DFT results

Task: estimate the r2SCAN meta-GGA result for Ce3N4 (R-3m).
Answer: mh* (ab plane) 0.98 mₑ

Q: What does HSE06 hybrid DFT give for niobium on the magnesium site in Nb2Mg3O8 (Cmce) (Wyckoff site 4a, x = 0, y = 0, z = 0)?
A: The (3+/2+) CTL above the VBM is 2.14 eV, the (3+/2+) CTL below the CBM is 3.97 eV, the (2+/+) CTL above the VBM is 3.31 eV, the (2+/+) CTL below the CBM is 2.80 eV, the (+/0) CTL above the VBM is 4.50 eV and the (+/0) CTL below the CBM is 1.61 eV.

Task: estimate the r2SCAN meta-GGA result for GaPdYb (Pnma).
Answer: ΔHf -0.87 eV per atom

Task: estimate the r2SCAN meta-GGA result for In5CoZr (P4/mmm).
Answer: average net Bader charge per Zr atom 1.20 e, average net Bader charge per Co atom -0.47 e and average net Bader charge per In atom -0.15 e

Q: What does r2SCAN meta-GGA give for Be2Rb2Si2O7 (Pnn2)?
A: The elastic stiffness constant C44 is 8.0 GPa, the elastic stiffness constant C55 is 63.9 GPa and the elastic stiffness constant C66 is 8.3 GPa.

Task: estimate the HSE06 hybrid DFT result for Ba5Pt2O11 (C2/c).
Answer: computed minimum direct band gap 1.09 eV

Q: What does r2SCAN meta-GGA give for Fe6Al5Ge (P2/m)?
A: The density ρ is 5.85 g cm⁻³.

Task: estimate the r2SCAN meta-GGA result for the (010) wolframite-type MoMgO4 surface.
Answer: surface ionization energy 7.18 eV

Task: estimate the r²SCAN+rVV10 result for PuY2K3Se6 (C2/m).
Answer: magnitude of the spin contribution to the plutonium magnetic moment in the presence of SOC 4.65 Bohr magnetons and total spin moment M_spin with spin–orbit coupling (SOC) 4.86 μB per formula unit

Q: What does r2SCAN meta-GGA give for Ni9Si2As (Cmmm)?
A: The bulk modulus B is 228 GPa.

Q: What does r2SCAN meta-GGA give for HfZrCSb (P63mc)?
A: The average Bader volume of Hf is 13.4 Å3, the average Bader volume of Zr is 13.8 Å3, the average Bader volume of C is 15.2 Å3 and the average Bader volume of Sb is 28.3 Å3.

Task: estimate the r²SCAN+rVV10 result for CuPd(110) on Mo2B(101) (CuAl2 structure).
Answer: reversible work per unit area to separate the interface into two free surfaces 4.18 J m-2, work of adhesion Wad (at most 2γ_metal) 3.90 J m-2, θc 0 ° and equilibrium interfacial distance d0 1.87 Å

Task: estimate the r²SCAN+rVV10 result for HfK2Br2Cl4 (C2/m).
Answer: first-neighbor distance r(Hf–Cl) 2.45 Å, first-neighbor distance r(Hf–Br) 2.62 Å and first-neighbor distance r(K–Cl) 3.26 Å

Q: What does DFT (PBEsol) give for Ni7Co2Mn3 (Pmmm) (-1.5% [100] uniaxial strain)?
A: The magnetic moment per atom is 1.12 Bohr magnetons per atom.

Task: estimate the r²SCAN+rVV10 result for PtLi (P-6m2).
Answer: computed bandgap 0.00 eV

Task: estimate the r2SCAN meta-GGA result for MoSc (P4/nmm).
Answer: bulk modulus B 100 GPa

Task: estimate the r²SCAN + spin-orbit coupling result for holes in GeAs4Se7 (P-3m1) (remark: The undoped crystal's own electrons and holes change the coefficient by 10 μV/K or more up to 10¹⁹ per cm³ at 600 K and up to 10²⁰ at 900 K, and the second set's often at heavier doping and lower temperature too. Those values, of which some even have their sign reversed, hang on the gap, and on giving electrons and holes the same relaxation time. r2SCAN usually makes a gap too narrow. HSE06 gives these bands a gap of 0.66 eV).
Answer: 300 K Seebeck coefficient when doped to 1e+18 carriers per cubic centimeter 606 μV K⁻¹, 300 K Seebeck coefficient when doped to 1e+19 carriers per cubic centimeter 408 μV K⁻¹, 300 K Seebeck coefficient when doped to 1e+20 carriers per cubic centimeter 214 μV K⁻¹ and 300 K Seebeck coefficient when doped to 1e+21 carriers per cubic centimeter 45 μV K⁻¹

Task: estimate the r2SCAN meta-GGA result for Ti2Y2O7 (Cmc21).
Answer: elastic stiffness constant C11 284 GPa, elastic stiffness constant C12 121 GPa, elastic stiffness constant C13 174 GPa, elastic stiffness constant C22 225 GPa, elastic stiffness constant C23 95.5 GPa and elastic stiffness constant C33 193 GPa

Q: What does r2SCAN meta-GGA give for Zn4HfSc (Pmmm)?
A: The DOS at the Fermi level is 0.63 per eV per atom.

Task: estimate the r2SCAN meta-GGA result for Ga3RhCa (I4mm).
Answer: absorptive part of the interband relative permittivity at 3 eV 7.2 and absorptive part of the interband relative permittivity at 5 eV 6.3

Q: What does r²SCAN+SOC give for InCu4La (Cmmm)?
A: The volume is 17.4 Å3/atom.

Q: What does DD-RSH-CAM give for O vacancy in MgZn2(AsO4)2 (P21/c) (site 4e at 0.28 0.64 0.46) (remark: further charges may be stable)?
A: The (2+/0) CTL above the VBM is 4.06 eV and the (2+/0) CTL below the CBM is 3.34 eV.

Task: estimate the optPBE-vdW result for Cs5HBr3F (Cm).
Answer: volume 41.1 Å3/atom

Q: What does r²SCAN+rVV10 give for Fm-3m VN(100) on Pm-3m BaSnO3(100)?
A: The shortest interatomic distance across the interface is 2.10 Å and the interfacial dipole shift is 0.179 eV.